{"formula": "Li4Sr2MgGe2N6", "sg": "C2/m", "xc": "DFT (r2SCAN)", "net moment [μB/formula unit]": 0.00}
{"formula": "Fe2NiY5", "sg": "#156", "xc": "DFT (r2SCAN)", "total spin moment [μB per formula unit]": 3.23}